Calculated properties

CsNb$_{3}$Sb$_{5}$ (P6/mmm)
functional: r2SCAN+rVV10
cell volume per atom: 29.4 Å3/atom

SrCaSb (I4/mmm)
functional: r2SCAN+rVV10
F$_{vib}$ including zero-point energy at 50 K: 21 meV/atom
F$_{vib}$ including zero-point energy at 100 K: 15 meV/atom
F$_{vib}$ including zero-point energy at 200 K: -12 meV/atom
F$_{vib}$ including zero-point energy at 298 K: -50 meV/atom
F$_{vib}$ including zero-point energy at 600 K: -210 meV/atom
F$_{vib}$ including zero-point energy at 1000 K: -483 meV/atom

pyrite-type SiP2 (Pa-3), electrons
functional: HSE06 + SOC
thermoelectric power at 900 K and a carrier density of 1e+18 cm⁻³: 20 μV/K
thermoelectric power at 900 K and a carrier density of 1e+19 cm⁻³: 19 μV/K
thermoelectric power at 900 K and a carrier density of 1e+20 cm⁻³: 15 μV/K
thermoelectric power at 900 K and a carrier density of 1e+21 cm⁻³: -37 μV/K

magnetoplumbite-type SrFe$_{12}$O$_{19}$
functional: r2SCAN+U shifted to the HSE06 gap
direct absorption onset at α = 1 μm⁻¹: 3.07 eV
calculated absorption threshold measured from the band-gap energy: 0.42 eV
direct absorption onset at α = 10 μm⁻¹: 3.31 eV
589 nm absorption coefficient due to k-conserving transitions: 0.00 per μm
ideal solar cell efficiency for a 0.5 μm thick absorber with direct absorption only: 3.3 %

CaAg$_{2}$SiTe$_{4}$ (I-42m), free carriers (electrons)
functional: r2SCAN + SOC
(S²σ/τ)_max at T = 300 K: 5.9 ×10¹⁰ W/(m K² s)
(S²σ/τ)_max at T = 600 K: 15 ×10¹⁰ W/(m K² s)
(S²σ/τ)_max at T = 900 K: 20 ×10¹⁰ W/(m K² s)

Y4BiSb3 (Cmmm)
functional: MACE-MPA-0 (machine-learned potential)
minimum optical phonon frequency ω$_{min}$ at the Γ point (imaginary modes negative): 54.90 cm⁻¹

LiBe$_{4}$In$_{4}$Al$_{5}$Si$_{6}$N$_{20}$ (Pc)
functional: r2SCAN
net magnetic moment μ: 0.00 μB/atom

AgCuScF$_{6}$ (C2/c)
functional: r2SCAN+U
principal EFG component V$_{zz}$ at the Ag site: -4.71 ×10²¹ V/m²
η$_{Q}$(Ag): 0.06
principal EFG component V$_{zz}$ at the Cu site: -25.1 ×10²¹ V/m²
η$_{Q}$(Cu): 0.05
Cu quadrupolar coupling constant C$_{Q}$ (absolute value): 134 MHz
highest zero-field quadrupole resonance frequency of the Cu nuclei: 66.8 MHz

BaCuScTeSe2 (Cmcm)
functional: r2SCAN + SOC
remark: The undoped crystal's own electrons and holes change the coefficient by 10 μV/K or more up to 10¹⁸ per cm³ at 600 K and up to 10¹⁹ at 900 K, and the second set's often at heavier doping and lower temperature too. Those values hang on the gap, and on giving electrons and holes the same relaxation time. r2SCAN usually makes a gap too narrow. HSE06 gives these bands a gap of 0.93 eV
intrinsic carrier concentration n$_{i}$ at T = 300 K: 9.5e+14 cm⁻³
intrinsic carrier concentration n$_{i}$ at T = 600 K: 3.8e+17 cm⁻³
intrinsic carrier concentration n$_{i}$ at T = 900 K: 3.9e+18 cm⁻³

Cu$_{2}$CdSnSe$_{3}$S (Cm)
functional: r2SCAN
Pugh's ductility index (B/G): 2.76
longitudinal speed of sound: 4.12 km/s
speed of sound (transverse waves): 2.03 km/s
average sound velocity: 2.28 km/s
θ$_{Debye}$: 237 K
κ$_{min}$: 0.55 W m-1 K-1

CrZrNbO$_{6}$ (P4$_{2}$nm)
functional: r2SCAN+U
energy above hull (E$_{hull}$): 40 meV/atom
crystal density: 5.31 g/cm^3

C30H32N2 (P-1)
functional: r2SCAN+rVV10
elastic tensor component C$_{45}$: -4.0 GPa
elastic tensor component C$_{46}$: -0.9 GPa
elastic tensor component C$_{56}$: -2.1 GPa